DFT results

HSE06+SOC run on ZnTa2O6 (C2/m), electrons finished: highest power factor normalised by the relaxation time at room temperature = 37 ×10¹⁰ W/(m K² s), highest power factor normalised by the relaxation time at 600 K = 53 ×10¹⁰ W/(m K² s), highest power factor normalised by the relaxation time at 900 K = 55 ×10¹⁰ W/(m K² s)
DFT-HSE06 run on PrCoAl4 (Pmma), holes finished: highest power factor normalised by the relaxation time at room temperature = 1.7 ×10¹⁰ W/(m K² s), highest power factor normalised by the relaxation time at 600 K = 5.1 ×10¹⁰ W/(m K² s), highest power factor normalised by the relaxation time at 900 K = 8.1 ×10¹⁰ W/(m K² s)
HSE06+SOC run on K2PdF6 (P-3m1), electrons finished: highest power factor normalised by the relaxation time at room temperature = 25 ×10¹⁰ W/(m K² s), highest power factor normalised by the relaxation time at 600 K = 26 ×10¹⁰ W/(m K² s), highest power factor normalised by the relaxation time at 900 K = 24 ×10¹⁰ W/(m K² s)
HSE06+SOC run on triclinic Ga4Sr3O9 (P-1, no. 2), conduction-band electrons finished: highest power factor normalised by the relaxation time at room temperature = 2.6 ×10¹⁰ W/(m K² s), highest power factor normalised by the relaxation time at 600 K = 7.2 ×10¹⁰ W/(m K² s), highest power factor normalised by the relaxation time at 900 K = 13 ×10¹⁰ W/(m K² s)
HSE06+SOC run on Ba2BiNbO6 (R-3), holes finished: highest power factor normalised by the relaxation time at room temperature = 11 ×10¹⁰ W/(m K² s), highest power factor normalised by the relaxation time at 600 K = 31 ×10¹⁰ W/(m K² s), highest power factor normalised by the relaxation time at 900 K = 55 ×10¹⁰ W/(m K² s)
HSE06+SOC run on trigonal Bi2Te3 (P-3m1, no. 164), conduction-band electrons finished: highest power factor normalised by the relaxation time at room temperature = 4.5 ×10¹⁰ W/(m K² s), highest power factor normalised by the relaxation time at 600 K = 7.0 ×10¹⁰ W/(m K² s), highest power factor normalised by the relaxation time at 900 K = 7.6 ×10¹⁰ W/(m K² s)
HSE06+SOC run on BeCN2 (I-4m2), holes finished: highest power factor normalised by the relaxation time at room temperature = 19 ×10¹⁰ W/(m K² s), highest power factor normalised by the relaxation time at 600 K = 47 ×10¹⁰ W/(m K² s), highest power factor normalised by the relaxation time at 900 K = 80 ×10¹⁰ W/(m K² s)
r²SCAN+SOC run on cubic TlSc3C (Pm-3m, no. 221), conduction-band electrons (remark: The undoped crystal's own electrons and holes change the coefficient by 10 μV/K or more up to 10²⁰ per cm³ at 300 K, up to 10²⁰ at 600 K and up to 10²¹ at 900 K, and the second set's often at heavier doping and lower temperature too. Those values, of which some even have their sign reversed, hang on the overlap, and on giving electrons and holes the same relaxation time. r2SCAN can close a real gap. HSE06 gives these bands no gap) finished: highest power factor normalised by the relaxation time at room temperature = 8.4 ×10¹⁰ W/(m K² s), highest power factor normalised by the relaxation time at 600 K = 27 ×10¹⁰ W/(m K² s), highest power factor normalised by the relaxation time at 900 K = 37 ×10¹⁰ W/(m K² s)
HSE06+SOC run on orthorhombic RuSbP (Pmn21, no. 31), p-type carriers finished: (S²σ/τ)_max at room temperature subject to abs(S) ≥ 100 μV/K = 7.1 ×10¹⁰ W/(m K² s)
r²SCAN+SOC run on orthorhombic PdMg2O4 (Cmmm, no. 65), conduction-band electrons finished: highest power factor normalised by the relaxation time at room temperature = 19 ×10¹⁰ W/(m K² s), highest power factor normalised by the relaxation time at 600 K = 47 ×10¹⁰ W/(m K² s), highest power factor normalised by the relaxation time at 900 K = 66 ×10¹⁰ W/(m K² s)
r²SCAN+SOC run on cubic YNaK2F6, conduction-band electrons finished: highest power factor normalised by the relaxation time at room temperature = 3.1 ×10¹⁰ W/(m K² s), highest power factor normalised by the relaxation time at 600 K = 8.8 ×10¹⁰ W/(m K² s), highest power factor normalised by the relaxation time at 900 K = 16 ×10¹⁰ W/(m K² s)
HSE06+SOC run on cubic ordered GaAs0.25P0.75 (P-43m, no. 215), p-type carriers finished: (S²σ/τ)_max at room temperature subject to abs(S) ≥ 100 μV/K = 10 ×10¹⁰ W/(m K² s)